DFT results

RbMo2O4F5 (space group Imm2) was studied in HSE06+D3, where its net moment equals 0.00 μB per formula unit.
Within r2SCAN0, TaZr3Ca23KO32 (space group Cm) is found to have a net moment of 0.00 μB per formula unit.
CoK2H5 (space group Fmm2) was studied in r²SCAN, where its magnetic moment equals 0.00 μB/formula unit.
Within r²SCAN, Be7NiB (space group R3m) is found to have a net moment of 0.00 μB/formula unit.
Within r²SCAN, ScLuS2 (space group Pmmn) is found to have a total spin moment per formula unit of 0.00 μB.
SrEuSi2Ge2 (space group Imm2) was studied in GGA-PBEsol (remark: another spin order may be lower), where its total magnetic moment per formula unit equals 6.78 μB.
Cu3K3Si2O7 (space group R32) was studied in r²SCAN, where its magnetic moment equals 0.00 μB per formula unit.
Within r2SCAN+rVV10, Na2InAlTe4 (space group I-42m) is found to have a net magnetic moment of 0.00 μB per formula unit.
BaInPbH (space group P3m1) was studied in r2SCAN+rVV10, where its net moment equals 0.00 μB/formula unit.
Within r2SCAN+rVV10, Zr2NF2 (space group P-3m1) is found to have a net magnetic moment per formula unit of 0.00 μB.
Within r²SCAN, Co4GeAs3 (space group Pm) is found to have a total magnetic moment of 0.49 μB per formula unit.
AuYTe2 (space group Cm) was studied in r2SCAN+rVV10, where its net magnetic moment equals 0.00 μB per formula unit.
SnRuBa2O6 (space group P4/mmm) was studied in GGA-PBEsol (remark: doubtful), where its magnetic moment per formula unit equals 0.34 μB.
Within r²SCAN, Mo3CdY4O16 (space group P2/c) is found to have a magnetic moment per formula unit of 0.00 μB.
Within r2SCANh, Cr2N (space group P-31m) is found to have a magnetic moment per formula unit of 0.16 μB.
BeCaGe (space group P4/nmm) was studied in GGA-PBE, where its net moment equals 0.00 μB/formula unit.
Within r²SCAN, AlMg2Li4Si (space group P-4m2) is found to have a total spin moment of 0.00 μB per formula unit.
Within r2SCAN+U, γ-trititanium pentoxide (space group C2/c) is found to have a magnetic moment of 2.0 μB/formula unit.
Pb(HCO2)2 (space group Imm2) was studied in r²SCAN, where its net moment equals 0.00 μB per formula unit.
Ru2NbAl (space group Fm-3m) was studied in r²SCAN, where its net magnetic moment equals 0.00 μB per formula unit.
Within r2SCAN+U, TiPaMnO6 (space group C2/c) is found to have a total magnetic moment of 4.00 μB per formula unit.
Within r2SCAN+rVV10, MoCe2N3 (space group Immm) is found to have a net magnetic moment of 0.00 μB/formula unit.
Within SCAN, CrMo2NbN4 (space group P2/m) is found to have a total spin moment of 0.00 μB/formula unit.
MnN2Se2 (space group P-3m1) was studied in rSCAN (remark: another spin order may be lower), where its total magnetic moment equals 3.00 μB/formula unit.